Calculated properties

* Lu₃BiO₃ (C2/m): HSE06 + spin-orbit coupling thermopower of the undoped material at room temperature assuming DOS-proportional scattering 845 μV K⁻¹, thermopower of the undoped material at 600 K assuming DOS-proportional scattering 461 μV K⁻¹, thermopower of the undoped material at 900 K assuming DOS-proportional scattering 339 μV K⁻¹
* TlTmS₂ (R3̄m): r²SCAN + spin-orbit coupling thermopower of the undoped material at 900 K assuming DOS-proportional scattering 782 μV K⁻¹
* Sr₅P₄ (Cmce): HSE06 + spin-orbit coupling thermopower of the undoped material at 900 K assuming DOS-proportional scattering 586 μV K⁻¹
* CdO (Pm-3m): HSE06 + spin-orbit coupling thermopower of the undoped material at room temperature assuming DOS-proportional scattering -66 μV K⁻¹, thermopower of the undoped material at 600 K assuming DOS-proportional scattering -35 μV K⁻¹, thermopower of the undoped material at 900 K assuming DOS-proportional scattering -27 μV K⁻¹
* Li₂IrGa (F4̄3m): r²SCAN + spin-orbit coupling (remark: The undoped crystal's own electrons and holes change the coefficient by 10 μV/K or more up to 10²¹ per cm³ at 300 K, up to 10²¹ at 600 K and up to 10²¹ at 900 K, and the second set's often at heavier doping and lower temperature too. Those values, of which some even have their sign reversed, hang on the overlap, and on giving electrons and holes the same relaxation time. HSE06 gives these bands no gap) thermopower of the undoped material at room temperature assuming DOS-proportional scattering -6 μV K⁻¹, thermopower of the undoped material at 600 K assuming DOS-proportional scattering -12 μV K⁻¹, thermopower of the undoped material at 900 K assuming DOS-proportional scattering -17 μV K⁻¹
* Cu₂CdGeTe₂S₂ (C2): r²SCAN + spin-orbit coupling (remark: The undoped crystal's own electrons and holes change the coefficient by 10 μV/K or more up to 10¹⁸ per cm³ at 600 K and up to 10¹⁹ at 900 K, and the second set's often at heavier doping and lower temperature too. Those values, of which some even have their sign reversed, hang on the gap, and on giving electrons and holes the same relaxation time. r2SCAN usually makes a gap too narrow. HSE06 gives these bands a gap of 0.97 eV) thermopower of the undoped material at room temperature assuming DOS-proportional scattering -617 μV K⁻¹, thermopower of the undoped material at 600 K assuming DOS-proportional scattering -305 μV K⁻¹, thermopower of the undoped material at 900 K assuming DOS-proportional scattering -200 μV K⁻¹
* YbMgSn (P6̄2m): r²SCAN + spin-orbit coupling (remark: The undoped crystal's own electrons and holes change the coefficient by 10 μV/K or more up to 10²¹ per cm³ at 300 K, up to 10²¹ at 600 K and up to 10²¹ at 900 K, and the second set's often at heavier doping and lower temperature too. Those values, of which some even have their sign reversed, hang on the overlap, and on giving electrons and holes the same relaxation time. r2SCAN can close a real gap; The holes are so heavy that they may hop rather than move in bands, which the calculation assumes) thermopower of the undoped material at room temperature assuming DOS-proportional scattering -72 μV K⁻¹, thermopower of the undoped material at 600 K assuming DOS-proportional scattering -66 μV K⁻¹, thermopower of the undoped material at 900 K assuming DOS-proportional scattering -65 μV K⁻¹
* Y₂ZnS₄ (Fd3̄m): HSE06 + spin-orbit coupling thermopower of the undoped material at 900 K assuming DOS-proportional scattering -898 μV K⁻¹
* Ba2RhTeO6 (R-3m): HSE06 + spin-orbit coupling thermopower of the undoped material at 900 K assuming DOS-proportional scattering 830 μV K⁻¹
* Ba₂CaP₂ (P2₁/c): r²SCAN + spin-orbit coupling thermopower of the undoped material at 900 K assuming DOS-proportional scattering -948 μV K⁻¹
* LuIrSi (Pnma): r²SCAN + spin-orbit coupling (remark: The undoped crystal's own electrons and holes change the coefficient by 10 μV/K or more up to 10²¹ per cm³ at 300 K, up to 10²¹ at 600 K and up to 10²¹ at 900 K, and the second set's often at heavier doping and lower temperature too. Those values, of which some even have their sign reversed, hang on the overlap, and on giving electrons and holes the same relaxation time. HSE06 gives these bands no gap) thermopower of the undoped material at room temperature assuming DOS-proportional scattering 1 μV K⁻¹, thermopower of the undoped material at 600 K assuming DOS-proportional scattering -7 μV K⁻¹, thermopower of the undoped material at 900 K assuming DOS-proportional scattering -15 μV K⁻¹
* ScNbCo₂Bi₂ (Pmn2₁): r²SCAN + spin-orbit coupling (remark: The undoped crystal's own electrons and holes change the coefficient by 10 μV/K or more up to 10¹⁹ per cm³ at 900 K, and the second set's often at heavier doping and lower temperature too. Those values hang on the gap, and on giving electrons and holes the same relaxation time. HSE06 gives these bands a gap of 1.01 eV) thermopower of the undoped material at 600 K assuming DOS-proportional scattering 406 μV K⁻¹, thermopower of the undoped material at 900 K assuming DOS-proportional scattering 181 μV K⁻¹
* MgNb₄O₁₀ (P1): r²SCAN + spin-orbit coupling (remark: The undoped crystal's own electrons and holes change the coefficient by 10 μV/K or more up to 10¹⁹ per cm³ at 600 K and up to 10²⁰ at 900 K, and the second set's often at heavier doping and lower temperature too. Those values, of which some even have their sign reversed, hang on the gap, and on giving electrons and holes the same relaxation time. r2SCAN usually makes a gap too narrow. HSE06 gives these bands a gap of 1.26 eV) thermopower of the undoped material at room temperature assuming DOS-proportional scattering -692 μV K⁻¹, thermopower of the undoped material at 600 K assuming DOS-proportional scattering -406 μV K⁻¹, thermopower of the undoped material at 900 K assuming DOS-proportional scattering -293 μV K⁻¹
* NaBaBi (P6̄2m): r²SCAN + spin-orbit coupling (remark: The undoped crystal's own electrons and holes change the coefficient by 10 μV/K or more up to 10¹⁸ per cm³ at 600 K and up to 10¹⁹ at 900 K, and the second set's often at heavier doping and lower temperature too. Those values, of which some even have their sign reversed, hang on the gap, and on giving electrons and holes the same relaxation time. r2SCAN usually makes a gap too narrow. HSE06 gives these bands a gap of 0.47 eV) thermopower of the undoped material at room temperature assuming DOS-proportional scattering -816 μV K⁻¹, thermopower of the undoped material at 600 K assuming DOS-proportional scattering -436 μV K⁻¹, thermopower of the undoped material at 900 K assuming DOS-proportional scattering -290 μV K⁻¹
* CaCuN (P4₂/mmc): r²SCAN + spin-orbit coupling (remark: The undoped crystal's own electrons and holes change the coefficient by 10 μV/K or more up to 10¹⁹ per cm³ at 600 K and up to 10²⁰ at 900 K, and the second set's often at heavier doping and lower temperature too. Those values, of which some even have their sign reversed, hang on the gap, and on giving electrons and holes the same relaxation time. r2SCAN usually makes a gap too narrow. HSE06 gives these bands a gap of 1.36 eV) thermopower of the undoped material at room temperature assuming DOS-proportional scattering -693 μV K⁻¹, thermopower of the undoped material at 600 K assuming DOS-proportional scattering -348 μV K⁻¹, thermopower of the undoped material at 900 K assuming DOS-proportional scattering -261 μV K⁻¹
* Ba₈Bi₄OF₂ (I4/mmm): HSE06 + spin-orbit coupling thermopower of the undoped material at room temperature assuming DOS-proportional scattering 562 μV K⁻¹, thermopower of the undoped material at 600 K assuming DOS-proportional scattering 253 μV K⁻¹, thermopower of the undoped material at 900 K assuming DOS-proportional scattering 148 μV K⁻¹